Calculated properties

[DFT (r2SCAN)] tetragonal Ca3Mg2 in P4/mbm: plasma frequency = 4.42 eV, rms Fermi velocity = 5.27 ×10⁵ m/s, resistivity times mean free path = 14.1 ×10⁻¹⁶ Ω m², lowest plasma frequency = 4.36 eV, highest plasma frequency = 4.54 eV, resistivity times mean free path along best axis = 14.1 ×10⁻¹⁶ Ω m²
[DFT (r2SCAN)] LaNi4As3 in P4/mmm: states at the Fermi level per eV per atom of its element (La 5d) = 0.67, states at the Fermi level per eV per atom of its element (La 4f) = 0.12, states at the Fermi level per eV per atom of its element (Ni 3d) = 0.88, states at the Fermi level per eV per atom of its element (As 4s) = 0.039, states at the Fermi level per eV per atom of its element (As 4p) = 0.48
[DFT (r2SCAN)] rhombohedral RbBa2O6At in R-3: lowest optical phonon at the zone centre (negative if imaginary) = 69.62 cm⁻¹, mean electronic relative permittivity = 3.486, long-wavelength refractive index (mean over directions) = 1.867, birefringence (extraordinary less ordinary index) = 0.001
[DFT (r2SCAN)] tetragonal Ti4Co5Ga in P4/mmm: mean interband ε2 from 800 to 2500 nm = 19